DFT results

With DFT-r2SCAN, we obtain for La6Mg5Al [Cmmm] a stiffness coefficient c$_{44}$ of 37.8 GPa, a stiffness coefficient c$_{55}$ of 37.1 GPa and a stiffness coefficient c$_{66}$ of 9.7 GPa.
With a learned potential, we obtain for melt-quenched amorphous Si$_{17}$Ga$_6$Te$_{77}$ a density of 4.905 g/cm^3, an atomic number density of 27.55 atoms/nm³ and an average coordination number of 2.573.